[r2SCAN] beta-BaCu2S2, (001)-oriented surface, terminated by half a plane of Ba, with S beneath, from the bulk band edges (remark: The ionisation energy lies outside the usual range, so it may be wrong): surface electron affinity = 0.37 eV
[MS-PBEl] Hf3Si2 [P4/mbm]: density of states within about 0.2 eV of the Fermi level = 0.698 states/eV per atom
[r2SCAN+rVV10] La7SbP5 [Cmcm]: electrons outside the atoms per formula unit = 0.05
[r2SCAN + SOC] Cs2SiP2 [Ibam], n-type carriers: Seebeck coefficient at 900 K (doping 1e+18 per cm³) = -745 μV/K, Seebeck coefficient at 900 K (doping 1e+19 per cm³) = -547 μV/K, Seebeck coefficient at 900 K (doping 1e+20 per cm³) = -349 μV/K, Seebeck coefficient at 900 K (doping 1e+21 per cm³) = -157 μV/K
[r2SCAN+rVV10] La7AgBr12 [R-3]: volume = 33.8 Å³ per atom
[HSE06] Cu2Zn0.667Mg0.333SiSe4 [Pmn2_1], random mixed crystal: calculated band gap = 1.78 eV
[r2SCAN+rVV10, corrected for spin-orbit coupling] scheelite-type PbMoO4: calculated band gap = 2.74 eV
[r2SCAN] Ba3Te2O9 [P6_3/mmc]: density = 6.27 g/cm³, energy above competing phases = -13 meV/atom, cohesive energy = 4.74 eV/atom
[r2SCAN+rVV10] BiInS2 [C2/m]: field gradient Vzz (Bi) = 91.7 ×10²¹ V/m², field gradient's asymmetry (Bi) = 0.19, quadrupole coupling size (Bi) = 936 MHz, highest NQR line (Bi) = 155 MHz
[r2SCAN shifted to the HSE06 gap] BaZn3V2O8(OH)2 [R-3m]: refractive index at long wavelengths = 1.95, electronic permittivity = 3.79, refractive index at 589 nm = 1.99, birefringence at long wavelengths = 0.050, birefringence at 589 nm = 0.050, Abbe number = 31
[r2SCAN] TiZn2Al [P4/mmm], spin-orbit: if heavy: resistivity at 300 K of a square wire 8 nm wide in r2SCAN, with any correction for spin-orbit coupling = 25.0 μΩ cm
[HSE06 + SOC] PtS2 [R-3m]: undoped Seebeck coefficient (a, 900 K) = -415 μV/K, undoped Seebeck coefficient (c, 900 K) = -534 μV/K